At the r2SCAN level, monoclinic Au1 Ga2 Sc8 [C2/m] shows an average Bader volume of Sc of 16.1 Å³, an average Bader volume of Au of 40.5 Å³ and an average Bader volume of Ga of 36.4 Å³.
At the r2SCAN level, amorphous silicon tantalum scandium oxide (Ta/(Si+Ta+Sc) = 0.33, Sc/(Si+Ta+Sc) = 0.2) (remark: a learned potential made the glass) shows a per-atom formation energy of -3.047 eV atom⁻¹.
At the r²SCAN+rVV10 level, F-43m InAs(110) on R-3 MgTiO3(10-14) shows a separation work of 0.568 J/m², a minimum interfacial distance of 2.18 angstrom and a dipole potential step across the interface of 0.237 eV.
At the r2SCAN level, orthorhombic In5 Ni3 Y2 [Cmc21] shows a shear modulus of elasticity of 33 GPa and an elastic modulus of 89 GPa.